r2SCAN+U gives Co2As2O5 [P-1] a stiffness matrix element C24 of -9.3 GPa, a stiffness matrix element C25 of 0.3 GPa, a stiffness matrix element C26 of -0.1 GPa, a stiffness matrix element C34 of -14.5 GPa, a stiffness matrix element C35 of -6.0 GPa and a stiffness matrix element C36 of -0.4 GPa.